Simulation summary

In4Te3 (space group Pnnm), (100) surface, ending in In over InTe3, from the bulk band edges
functional: r2SCAN+rVV10
surface electron affinity χ: 4.78 eV

LiNpSnCl6 (space group P-31c)
functional: HSE06
computed band gap: 3.42 eV

C12H12Cl2N2O4S (space group P-1, No. 2)
functional: r2SCAN+rVV10
energy separation between the two highest valence bands: 0.00 eV

Ti5Si3 on a Si(111) substrate, with segregated Hf
functional: r2SCAN with HSE06 band edges
remark: this method failed its lab check
electron Schottky barrier: 0.33 eV
hole Schottky barrier: 0.79 eV

Y3ONS2 (space group C2/m, No. 12)
functional: r2SCAN
distance between the nearest yttrium and nitrogen atoms: 2.15 Å
distance between the nearest yttrium and oxygen atoms: 2.24 Å
distance between the nearest yttrium and sulfur atoms: 2.74 Å

WOI4 (space group I4/m, No. 87)
functional: rVV10
remark: without LO-TO splitting
highest optical phonon frequency at Γ: 477 1/cm

InScPb2Br8 (space group P2/m, No. 10)
functional: r2SCAN+rVV10
occupation n_5p per In atom: 0.9
occupation n_4p per Br atom: 5.4
occupied Br 4p band centre relative to the VBM: -2.93 eV

Mn4As3 (space group C2/m, No. 12), (001) face, Mn termination above As, Mn, As, Mn and MnAs
functional: r2SCAN
vacuum work function: 3.41 eV

MnCrSe4 (space group P2/m)
functional: r2SCAN+rVV10
distance between the nearest manganese and selenium atoms: 2.47 Å
distance between the nearest chromium and selenium atoms: 2.49 Å

Cu(ClO4)2·8H2O (space group P21/c, No. 14)
functional: r2SCAN+rVV10
formation energy: -0.77 eV atom⁻¹

NbCu3Te2Se2 (space group Cmm2, No. 35), 300 K
functional: r2SCAN+rVV10
100 × F_cubic/F_harmonic at classical thermal displacements: 19
Γ_4ph as a percentage of Γ_total for heat-carrying phonons: 9
percentage of lattice thermal conductivity from wave-like tunnelling: 1

Ir12Hf3Sc (space group P4/mmm, No. 123)
functional: r2SCAN
N_3d(EF) of Sc in states/(eV·Sc atom): 0.55
N_5d(EF) of Hf in states/(eV·Hf atom): 0.41
N_5d(EF) of Ir in states/(eV·Ir atom): 0.80